r²SCAN+rVV10 run on C16H12HgN6O4 (P-1, no. 2) finished: E_hull = 403 meV atom⁻¹, atomisation energy per atom = 4.94 eV per atom, theoretical density = 2.27 g/cm³, SOC-corrected formation energy = -0.011 eV per atom
r2SCAN meta-GGA run on Ca4AsNSe (I4mm) finished: E_hull = 34 meV atom⁻¹, atomisation energy per atom = 4.20 eV per atom, theoretical density = 3.35 g/cm³
r²SCAN+rVV10 run on Rb2AlBr5 (I4mm, no. 107) finished: E_hull = 42 meV atom⁻¹, atomisation energy per atom = 3.25 eV per atom, theoretical density = 3.54 g/cm³
r²SCAN+rVV10 run on C6H24F6N2O2Sn (C2/m) finished: E_hull = 72 meV atom⁻¹, atomisation energy per atom = 3.90 eV per atom, theoretical density = 1.81 g/cm³, SOC-corrected formation energy = -0.819 eV per atom
r2SCAN meta-GGA run on TlCeF5 (Immm, no. 71) finished: E_hull = 101 meV atom⁻¹, atomisation energy per atom = 4.84 eV per atom, theoretical density = 4.33 g/cm³, SOC-corrected formation energy = -3.324 eV per atom
r2SCAN meta-GGA run on K3Y(BO3)2 (P-3m1, no. 164) finished: E_hull = 6 meV atom⁻¹, atomisation energy per atom = 5.70 eV per atom, theoretical density = 2.99 g/cm³
r²SCAN+rVV10 run on C22H34N2Ni2O20 (P-1, no. 2) finished: E_hull = 106 meV atom⁻¹, atomisation energy per atom = 4.75 eV per atom, theoretical density = 1.85 g/cm³
r²SCAN+rVV10 run on alpha-Mg3Bi2 finished: E_hull = 0.0 meV atom⁻¹, atomisation energy per atom = 2.42 eV per atom, theoretical density = 5.91 g/cm³, SOC-corrected formation energy = -0.283 eV per atom [lab value: density 5.945 g/cm³ (298 K), formation enthalpy -132 kJ/mol (298 K, Knudsen effusion mass spectrometry)]
r²SCAN+rVV10 run on Tl3Nd3NpS8 (R-3m, no. 166) (remark: 4f levels left out) finished: E_hull = 44 meV atom⁻¹, theoretical density = 5.85 g/cm³, net non-4f magnetic moment = 0.00 μB per formula unit, SOC-corrected formation energy = -1.665 eV per atom
r²SCAN+rVV10 run on PbCdIn2Cl6 (P4mm) finished: E_hull = 93 meV atom⁻¹, atomisation energy per atom = 2.94 eV per atom, theoretical density = 4.05 g/cm³, SOC-corrected formation energy = -1.149 eV per atom
r2SCAN meta-GGA run on Cs4Mg2PbSn (Amm2) finished: E_hull = 0.0 meV atom⁻¹, atomisation energy per atom = 1.78 eV per atom, theoretical density = 3.87 g/cm³, SOC-corrected formation energy = -0.258 eV per atom
r²SCAN+U run on Ba4CaCu2O6(CO3) (Amm2, no. 38) finished: E_hull = 9 meV atom⁻¹, theoretical density = 5.32 g/cm³
r2SCAN meta-GGA run on CsNpO2(CO3) (P63/mmc, no. 194) finished: E_hull = 0.0 meV atom⁻¹, atomisation energy per atom = 5.90 eV per atom, theoretical density = 5.54 g/cm³, SOC-corrected formation energy = -2.547 eV per atom
r²SCAN+rVV10 run on Cs2Y2PuS6 (C2/m, no. 12) finished: E_hull = 8 meV atom⁻¹, atomisation energy per atom = 5.03 eV per atom, theoretical density = 4.29 g/cm³, SOC-corrected formation energy = -2.089 eV per atom
r2SCAN meta-GGA run on V2O5 (Cc, no. 9) finished: E_hull = 15 meV atom⁻¹, atomisation energy per atom = 5.83 eV per atom, theoretical density = 3.21 g/cm³ [lab value: V2O5 (Pmmn): density 3.357 g/cm³; V2O5 (orthorhombic, Pmmn): cohesive energy 3802 kJ/mol (atomization energy at 0 K)]
r2SCAN meta-GGA run on BaCaReN3 (P63/mmc, no. 194) finished: E_hull = 0.0 meV atom⁻¹, atomisation energy per atom = 5.32 eV per atom, theoretical density = 5.87 g/cm³, SOC-corrected formation energy = -0.972 eV per atom
r²SCAN+U+rVV10 run on NaCuPuCl6 (P-31c, no. 163) finished: E_hull = 43 meV atom⁻¹, theoretical density = 4.06 g/cm³, SOC-corrected formation energy = -1.763 eV per atom
r²SCAN+rVV10 run on NiBr2F8 (P-1, no. 2) finished: E_hull = 90 meV atom⁻¹, atomisation energy per atom = 2.59 eV per atom, theoretical density = 3.68 g/cm³
r2SCAN meta-GGA run on YTaO2(TeO3)2 (Cmce, no. 64) finished: E_hull = 0.0 meV atom⁻¹, atomisation energy per atom = 5.61 eV per atom, theoretical density = 6.52 g/cm³, SOC-corrected formation energy = -2.324 eV per atom
r2SCAN meta-GGA run on Rb2HAsO4·6H2O (Cc) finished: E_hull = 0.0 meV atom⁻¹, atomisation energy per atom = 3.68 eV per atom, theoretical density = 2.42 g/cm³
r²SCAN+rVV10 run on C36H20F4N10O8 (P-1, no. 2) finished: E_hull = 489 meV atom⁻¹, atomisation energy per atom = 5.17 eV per atom, theoretical density = 1.64 g/cm³
r²SCAN+rVV10 run on Rb2TeI2Br4 (I4/mmm) finished: E_hull = 11 meV atom⁻¹, atomisation energy per atom = 2.52 eV per atom, theoretical density = 4.32 g/cm³, SOC-corrected formation energy = -1.066 eV per atom
r²SCAN+rVV10 run on Na3Ca2PaTe6 (C2/m, no. 12) finished: E_hull = 0.0 meV atom⁻¹, atomisation energy per atom = 3.88 eV per atom, theoretical density = 4.99 g/cm³, SOC-corrected formation energy = -1.407 eV per atom
r2SCAN meta-GGA run on SrB5O7F3 (Cmc21, no. 36) finished: E_hull = 0.0 meV atom⁻¹, atomisation energy per atom = 6.41 eV per atom, theoretical density = 2.94 g/cm³